Computed values

compound & symmetry & system & method & remark & result \\
\hline
Fe-Ga-Al compound FeGaAl & I4mm, No. 107 & - & MACE-MPA-0 (machine-learned potential) & - & atomic volume 12.8 Å^3/atom \\
Mg$_{2}$RuGe (magnesium ruthenium germanide) & P6$_{3}$/mmc, No. 194 & - & r2SCAN meta-GGA & - & interband part of Im ε(ω) at a photon energy of 0.5 eV 26; interband part of Im ε(ω) at a photon energy of 0.75 eV 14; interband part of Im ε(ω) at a photon energy of 1 eV 17; interband part of Im ε(ω) at a photon energy of 1.25 eV 17; interband part of Im ε(ω) at a photon energy of 1.5 eV 18; interband part of Im ε(ω) at a photon energy of 2 eV 9.6 \\
K$_{2}$Ag$_{2}$HfTe$_{4}$ (potassium silver hafnium telluride) & C222, No. 21 & - & r2SCAN+rVV10 & - & b-axis hole effective mass 0.40 m0; m$_{h}$* along a 0.97 m0; hole mass parallel to the c-axis 1.2 m0 \\
thortveitite-type In$_{2}$Si$_{2}$O$_{7}$ & - & - & r2SCAN meta-GGA & - & elastic shear modulus 69 GPa; Young's modulus 182 GPa \\
CuPt-ordered In$_{0.5}$Ga$_{0.5}$P & - & - & Boltzmann equation in r2SCAN & - & fraction of the phonon thermal conductivity carried by interband tunneling at 300 K (r2SCAN BTE) 0.19 %; anisotropy factor κ$_{lat}$(max)/κ$_{lat}$(min) at T = 300 K from the BTE with the r2SCAN meta-GGA 1.08; lattice contribution to the thermal conductivity along the least conducting axis at 300 K, calculated by solving the BTE with the r²SCAN functional 42.45 W/(m·K); r2SCAN BTE mode-averaged phonon linewidth normalized by frequency at 300 K 0.49 %; average lattice thermal conductivity at 300 K from the Boltzmann transport equation with r2SCAN 44.64 W/(m·K) \\
Mg2Cd2TeSe3 & C2 & - & r2SCAN+rVV10 & - & dν/dP of the highest-wavenumber mode 9.5 cm-1/GPa; mode Grüneisen parameter γ(ω$_{max}$) 1.59; γ$_{min}$ for phonon modes with ω ≥ 50 cm-1 -1.1; K$_{0}$ 49 GPa \\
Sr2Sc4As3O2 & I4/mmm & - & r2SCAN meta-GGA & - & interband part of Im ε(ω) at a photon energy of 0.5 eV 15; interband part of Im ε(ω) at a photon energy of 0.75 eV 17; interband part of Im ε(ω) at a photon energy of 1 eV 7.5; interband part of Im ε(ω) at a photon energy of 1.25 eV 10; interband part of Im ε(ω) at a photon energy of 1.5 eV 9.6; interband part of Im ε(ω) at a photon energy of 2 eV 2.5 \\
Li$_{2}$CaTiO$_{4}$ (lithium calcium titanium oxide) & I$\bar{4}$2m, No. 121 & - & GGA-PBEsol & - & lowest zone-centre optic mode frequency (negative when imaginary) 189.7 cm-1; relative permittivity ε$_{r}$ (electronic contribution, averaged over directions) 3.820; directionally averaged long-wavelength refractive index 1.954; refractive index difference n$_{e}$ − n$_{o}$ -0.011 \\
Ga$_{2}$Se$_{3}$ (gallium selenide) & I4$_{1}$md, No. 109 & at a temperature of 600 K & r2SCAN+rVV10 & - & median MFP of heat-carrying phonons 40 nm; median heat-carrier speed 1.8 km s⁻¹; thermal-conductivity-weighted median phonon lifetime 19 ps \\
BaRe$_{2}$Si$_{2}$ (barium rhenium silicide) & Fddd, No. 70 & - & r2SCAN meta-GGA & the magnetic order is undecided & site magnetic moment (max.) 0.47 Bohr magnetons; saturation magnetisation μ_0M_s 0.15 T; magnitude of the spin polarization at the Fermi level 39 %; energy change from FM to the most stable non-FM ordering 3 meV per magnetic atom \\
Li$_{8}$Ta$_{2}$O$_{9}$ (lithium tantalum oxide) & P$\bar{1}$, No. 2 & chlorine dopant on an oxygen site (Cl$_\text{O}$), 2i position, fractional coordinates 0.42, 0.36, 0.06 & r2SCAN with HSE06 band edges & further charges may be stable & (+/0) level relative to the valence band maximum 4.53 eV; (+/0) level's depth below the conduction band minimum 1.03 eV \\
Ca$_{2}$ZrSe$_{4}$ (calcium zirconium selenide) & Pbam, No. 55 & - & r2SCAN+rVV10 & - & average vibrational frequency of the calcium atoms 166 cm-1; average vibrational frequency of the zirconium atoms 135 cm-1; average vibrational frequency of the selenium atoms 137 cm-1 \\